DFT results

La2TiO5 [Cmcm]; AM05+U; calculated smallest direct gap 3.373 eV